Computed values

At the DFT-LDA level, ZrGe2Si3N8 (C2/m) shows a unit-cell volume (Z = 2) of 272.3 Å³ and a volume per atom of 9.725 Å³. At the DFT (PBEsol) level, AgF2H (P63/mmc) shows a cell volume (8 atoms) of 111.5 Å³. At the GFN1-xTB (tight binding) level, hexagonal diamond Sn (P63/mmc) shows a volume of the unit cell of 138.1 Å³ and a number of atoms in the cell of 4. At the HSE06 hybrid DFT level, Ti2Rh4Ni2B (I4/mmm) shows a cell volume V (18 atoms) of 224.3 Å³. According to SevenNet-l3i5 (machine-learned potential), α-iron has a unit cell volume (2 atoms) of 22.97 Å³. According to r2SCAN meta-GGA, Mo3Mn8Si8 (Pnma) has a conventional cell volume of 981.2 Å³ and a number of atoms in the cell of 76. According to DFT (PBEsol), scheelite-type zirconium silicate has a unit cell volume (Z = 4) of 234.8 Å³ and a volume per atom of 9.784 Å³. According to DFT (PBEsol), Zr3WN6 (Cmc21) has a conventional cell volume of 489.3 Å³ and a number of formula units Z of 4.